DFT results

DFT-PBEsol gives CaAl2As2 (R-3m) a unit cell volume (hexagonal axes) of 344.9 Å³ and a number of formula units Z of 3.
DFT (LDA) predicts that Ca4Bi2O (I4/mmm) has a unit cell volume (Z = 2) of 347.4 Å³ and a volume per atom of 24.81 Å³.
DFT (r2SCAN) predicts that Ti11B18C2 (P-6m2) has a unit cell volume (31 atoms) of 270.6 Å³ and a volume per atom of 8.730 Å³.
SevenNet-0 (machine-learned potential) gives Ba₂CdSb₂ (#36) a unit cell volume (Z = 4) of 794.1 Å³.
hybrid DFT (HSE06) predicts that BaGe₃SiSr₃ (#25) has a unit cell volume of 237.2 Å³ and a number of formula units Z of 1.
DFT-PBEsol predicts that Cu₃Mn₂Ni₃ (#99) has a unit cell volume (8 atoms) of 90.69 Å³.
PET-MAD-S 1.6 (machine-learned potential) gives Au₃Cu₂Mg₂ (#107) a unit cell volume of 225.1 Å³, a number of formula units Z of 2 and a volume per atom of 16.08 Å³.
r2SCAN+rVV10 predicts that HfS₂Sn (#194) has a unit cell volume (Z = 2) of 182.7 Å³ and a volume per atom of 22.84 Å³.
PET-OMAD-S (machine-learned potential) gives Cs₄I₈In₃Tl (#164) a unit cell volume (16 atoms) of 750.0 Å³.
DFT (r2SCAN) gives Cu₅Pt (#12) a unit cell volume of 146.9 Å³, a number of atoms in the cell of 12 and a volume per atom of 12.24 Å³.
DFT (r2SCAN) gives Al₂Ru (#139) a unit cell volume (6 atoms) of 82.32 Å³ and a volume per atom of 13.72 Å³.
r2SCAN+rVV10 gives langbeinite-type Cs₂Mg₂O₁₂W₃ a unit cell volume (Z = 4) of 1268 Å³ and a volume per atom of 16.68 Å³.
DFT-PBE predicts that GeMgN₂ (#14) has a unit cell volume (Z = 4) of 208.1 Å³ and a volume per atom of 13.01 Å³.
DFT (r2SCAN) gives LaYMg6 (R-3m) a unit cell volume (hexagonal axes, Z = 3) of 609.4 Å³.
hybrid DFT (HSE06) gives Li4SnSiS6 (P1) a unit cell volume of 249.3 Å³ and a number of formula units Z of 1.
DFT (r2SCAN) predicts that BEuPt₄ (#191) has a unit cell volume (12 atoms) of 197.8 Å³ and a volume per atom of 16.48 Å³.